DFT results

| Crystal | Symmetry | Theory | Net moment per formula unit [μB] |
|---|---|---|---|
| monoclinic Ti₃Ta₂C₄ (titanium tantalum carbide) | C2/m, monoclinic | r2SCAN meta-GGA | 0.00 |